According to r2SCAN, rhombohedral Cr<sub>3</sub>MnCu<sub>2</sub>Se<sub>8</sub> (R-3m, rhombohedral) has a vibrational entropy (50 K) of 42 J/(mol K), a vibrational entropy (100 K) of 147 J/(mol K), a vibrational entropy (200 K) of 332 J/(mol K), a vibrational entropy (298 K) of 459 J/(mol K), a vibrational entropy (600 K) of 694 J/(mol K) and a vibrational entropy (1000 K) of 872 J/(mol K).

According to r2SCAN, monoclinic Mn<sub>2</sub>P<sub>2</sub>S<sub>7</sub> (C2, monoclinic) has a vibrational entropy (50 K) of 37 J/(mol K), a vibrational entropy (100 K) of 104 J/(mol K), a vibrational entropy (200 K) of 220 J/(mol K), a vibrational entropy (298 K) of 308 J/(mol K), a vibrational entropy (600 K) of 484 J/(mol K) and a vibrational entropy (1000 K) of 620 J/(mol K).